DFT results

PET-OMat-S (machine-learned potential) predicts that V2Mn3 (Fmmm) has a unit cell volume (20 atoms) of 234.2 Å³.
SevenNet-0 (machine-learned potential) predicts that tetragonal Al5Pd4Mn (P4/mmm) has a unit cell volume (10 atoms) of 143.3 Å³.
WC predicts that cubic AuLi3 (Fm-3m) has a unit cell volume (16 atoms) of 246.1 Å³.
r²SCAN gives rhombohedral Co19Y5 (R-3m) a unit cell volume (hexagonal axes) of 1025 Å³ and a number of atoms in the cell of 72.
r²SCAN gives orthorhombic IrThSb (Pnma) a unit cell volume of 274.3 Å³, a number of atoms in the cell of 12 and a volume per atom of 22.86 Å³.
r²SCAN gives orthorhombic Al2InP3 (Pmm2) a unit cell volume of 264.8 Å³, a number of atoms in the cell of 12 and a volume per atom of 22.06 Å³.
r²SCANh predicts that orthorhombic Tb4O4S3 (Amm2) has a unit cell volume (22 atoms) of 374.7 Å³.
r²SCAN gives monoclinic Sn2SiGe5 (Cm) a unit cell volume of 403.1 Å³ and a number of formula units Z of 2.
MACE-MPA-0+D3(BJ) (machine-learned potential) gives monoclinic Ga3InAlP5 (Cm) a unit cell volume of 853.9 Å³ and a number of formula units Z of 4.
GGA-PBEsol gives tetragonal Na2Mg3P2S (P4/mmm) a unit cell volume of 150.2 Å³, a number of atoms in the cell of 8 and a volume per atom of 18.78 Å³.
r²SCAN predicts that NaPm(SO4)2 (P21/m) has a unit cell volume of 316.3 Å³ and a number of atoms in the cell of 24.
GGA-PBEsol gives In3Pt2 (C2/m) a unit cell volume (Z = 2) of 198.3 Å³.
HSE06 predicts that hexagonal PdIrV (P63/mmc) has a unit cell volume of 83.22 Å³ and a number of atoms in the cell of 6.
SevenNet-l3i5+D3(BJ) (machine-learned potential) predicts that monoclinic NbLuS4 (C2/c) has a unit cell volume of 488.3 Å³, a number of formula units Z of 4 and a volume per atom of 20.35 Å³.
r²SCAN+D3(BJ) gives orthorhombic Ga2Zn6Mg (Immm) a unit cell volume (18 atoms) of 283.5 Å³.
r²SCAN predicts that trigonal CmCu2P2 (P-3m1) has a unit cell volume (5 atoms) of 85.90 Å³.